Simulation summary

At the LDA level, AuCuIn2Sb4 (P3m1) (remark: doubtful) shows a N(E) within ~0.2 eV of E_F of 0.449 states/eV per atom.
At the DD-r2SCANH with spin-orbit coupling level, ordered Mg0.8Zn0.2O (I4/m) shows a difference between the lowest direct and fundamental band gaps (E_dir − E_g) in DD-r2SCANH of 0.49 eV.